crystal & symmetry & case & functional & calculated bandgap of the PV cell absorber [eV] \\
\hline
tetragonal SnIn$_2$MgP$_4$ & I-42m & light: sun, lifetime: 1, gap: HSE06, bands: semilocal & HSE06, with r²SCAN's spin-orbit correction & 1.79 \\